Computed values

formula	space group	method	remark	result
tetragonal sodium lithium tungsten oxide (NaLiWO₄)	P4₁22	r2SCAN	-	volume of the unit cell (Z = 4) 338.5 Å³
monoclinic Yb₄Ni₆Al₂₃ intermetallic	C2/m	r2SCAN	-	volume of the unit cell (Z = 2) 1060 Å³
La2FeS4	Pnma	r2SCAN+rVV10	-	volume of the unit cell (Z = 4) 674.0 Å³
tetragonal potassium silver iodide (KAgI₂)	I4/mcm	PBEsol	-	volume of the unit cell 528.2 Å³; number of atoms in the cell 16
tetragonal beryllium cadmium tin oxide (BeCdSnO₄)	I4̄	MACE-MPA-0 (machine-learned potential)	-	volume of the unit cell (14 atoms) 194.9 Å³
monoclinic Ag2 Si1 Te3	Cc	r2SCAN+D3(BJ)-ATM	-	volume of the unit cell (Z = 4) 717.0 Å³
SrCu2O3	I41/amd	r2SCAN+U	-	volume of the unit cell 322.1 Å³; number of atoms in the cell 24
tetragonal Y₂CuGa₅ intermetallic	I4mm	r2SCAN	-	volume of the unit cell 305.1 Å³; number of atoms in the cell 16
monoclinic H1 S2 Y1	P2₁/m	r2SCAN	-	volume of the unit cell (8 atoms) 153.4 Å³
monoclinic Mg1 O7 Si2 Ti1	C2	PBEsol	-	volume of the unit cell 237.0 Å³; number of atoms in the cell 22
trigonal calcium tin telluride (CaSn₆Te₂)	P3̄m1	PBEsol	-	volume of the unit cell (Z = 1) 266.0 Å³; volume per atom 29.56 Å³
Zn8Fe2O11	P2	r2SCAN+U	-	volume of the unit cell 245.7 Å³; number of atoms in the cell 21; volume per atom 11.70 Å³
trigonal silver bismuth manganese chloride (AgBiMnCl₆)	P3̄1c	r2SCAN+U+rVV10	-	volume of the unit cell (18 atoms) 454.7 Å³
monoclinic C₄H₈Cd₃N₆O₁₀S₂	P2₁/c	r2SCAN+rVV10	-	volume of the unit cell 750.4 Å³; number of formula units Z 2; volume per atom 11.37 Å³
Y5O4(TeO3)2Br3	C2/m	r2SCAN	-	volume of the unit cell (Z = 2) 697.2 Å³
monoclinic I1 K1 O3	Cm	r2SCAN	-	volume of the unit cell (40 atoms) 710.0 Å³
orthorhombic tantalum vanadium carbide (Ta₂VC₃)	Immm	PBEsol	-	volume of the unit cell 123.7 Å³; number of formula units Z 2
cubic Ag3 P1 S4	P4̄3m	MACE-MPA-0 (machine-learned potential)	-	volume of the unit cell 178.0 Å³; number of atoms in the cell 8
orthorhombic ZrRhNiCu intermetallic	Pmmm	PBEsol	-	volume of the unit cell 55.06 Å³; number of atoms in the cell 4
1T-PtTe₂	-	optB88-vdW	doubtful: it relaxed to a cell whose proportions differ from the given one's by over 8%	volume of the unit cell (3 atoms) 79.88 Å³
tetragonal beryllium zinc selenide (BeZn₄Se₅)	I4̄m2	SOGGA	-	volume of the unit cell 420.7 Å³; number of atoms in the cell 20; volume per atom 21.04 Å³
tetragonal Cs₃AuSn₄ intermetallic	P4̄m2	r2SCAN	-	volume of the unit cell 358.5 Å³; number of formula units Z 1
trigonal Br1 Cl5 Gd3	P3̄m1	r2SCAN+rVV10	-	volume of the unit cell 477.5 Å³; number of atoms in the cell 18
triclinic F2 Pd1 S2	P1̄	rev-vdW-DF2	-	volume of the unit cell (10 atoms) 183.4 Å³
MgB2GeN4	I-42m	r2SCAN	-	volume of the unit cell (16 atoms) 135.4 Å³
tetragonal Fe₃Ga intermetallic	I4/mmm	PET-OMat-S (machine-learned potential)	-	volume of the unit cell 95.04 Å³; number of atoms in the cell 8
Heusler MnFe₂Si	-	LDA	-	volume of the unit cell (Z = 4) 164.1 Å³
cubic Ba4 S3 Te1	Pm3̄m	r2SCAN+D3(BJ)	-	volume of the unit cell (8 atoms) 284.6 Å³
orthorhombic cadmium zinc sulfide (Cd₄ZnS₅)	Imm2	r2SCAN	-	volume of the unit cell 483.1 Å³; number of atoms in the cell 20
Y3N2	R-3m	MACE-MPA-0 (machine-learned potential)	-	volume of the unit cell (hexagonal axes, 15 atoms) 280.6 Å³
Cd2AuAlTe4	I-42m	r2SCAN+rVV10	-	volume of the unit cell (16 atoms) 511.7 Å³
orthorhombic CaZrGa₂Pb₂ intermetallic	Amm2	PBE	-	volume of the unit cell (12 atoms) 305.2 Å³